1. V5S9 (space group Cm): r²SCAN theoretical density 3.60 g cm⁻³, formation energy with respect to competing phases 41 meV per atom, cohesive energy (E<sub>coh</sub>) 4.65 eV atom⁻¹, DOS at the Fermi level 0.26 per eV per atom
2. Co<sub>4</sub>Si<sub>3</sub> (space group P2<sub>1</sub>/m): r²SCAN theoretical density 7.27 g cm⁻³, formation energy with respect to competing phases 49 meV per atom, cohesive energy (E<sub>coh</sub>) 5.06 eV atom⁻¹, DOS at the Fermi level 0.27 per eV per atom
3. Ta-Hf-Si-O glass (cation ratio Ta:Hf:Si = 48:40:12): r2SCAN+rVV10 (remark: a learned potential made the glass) density (d) 7.478 g cm⁻³, elastic modulus (E) 100.713 GPa, average cation coordination number 5.732, avg. bond length 1.995 Å, energy of formation ΔE<sub>f</sub> -3.263 eV atom⁻¹
4. amorphous Sb23Ge6In6Te65: r2SCAN+rVV10 (remark: a learned potential made the glass) density (d) 5.768 g cm⁻³, elastic modulus (E) 22.619 GPa, average number of nearest neighbors per atom 2.780, avg. bond length 2.863 Å, energy of formation ΔE<sub>f</sub> -0.032 eV atom⁻¹
5. In<sub>3</sub>Ti<sub>2</sub>N<sub>5</sub> (space group R3m): r²SCAN theoretical density 6.03 g cm⁻³, formation energy with respect to competing phases 77 meV per atom, cohesive energy (E<sub>coh</sub>) 4.82 eV atom⁻¹, DOS at the Fermi level 0.22 per eV per atom
6. RbMgSiTe<sub>3</sub> (space group C2/m): r2SCAN+rVV10 theoretical density 4.21 g cm⁻³, formation energy with respect to competing phases -8 meV per atom, cohesive energy (E<sub>coh</sub>) 3.28 eV atom⁻¹
7. SrSnO<sub>2</sub> (space group Pmmn): rev-vdW-DF2 theoretical density 4.73 g cm⁻³, formation energy with respect to competing phases 108 meV per atom
8. NaLuF<sub>4</sub> (space group Pnma): r²SCAN theoretical density 6.49 g cm⁻³, formation energy with respect to competing phases -37 meV per atom, cohesive energy (E<sub>coh</sub>) 5.44 eV atom⁻¹
9. Y<sub>4</sub>Ni<sub>13</sub>C<sub>4</sub> (space group Cmmm): r²SCAN theoretical density 7.27 g cm⁻³, formation energy with respect to competing phases 9 meV per atom, cohesive energy (E<sub>coh</sub>) 5.44 eV atom⁻¹, DOS at the Fermi level 0.45 per eV per atom
10. CaMg<sub>3</sub>Zn<sub>12</sub>S<sub>16</sub> (space group I-43m): r²SCAN theoretical density 3.53 g cm⁻³, formation energy with respect to competing phases 53 meV per atom, cohesive energy (E<sub>coh</sub>) 3.39 eV atom⁻¹
11. LiAgFe<sub>2</sub>S<sub>4</sub> (space group Pc): r²SCAN theoretical density 3.62 g cm⁻³, formation energy with respect to competing phases 0 meV per atom, cohesive energy (E<sub>coh</sub>) 3.90 eV atom⁻¹
12. LiGaSn<sub>2</sub>O<sub>6</sub> (space group Pnn2): r2SCAN+rVV10 theoretical density 6.19 g cm⁻³, formation energy with respect to competing phases 56 meV per atom, cohesive energy (E<sub>coh</sub>) 4.88 eV atom⁻¹